First-principles data

a calculation of effective masses (r2SCAN on HSE06's structure, without spin-orbit coupling) gives NaScP2S6 (P-31c, no. 163) a VB1–VB2 splitting at the VBM of 0.00 eV.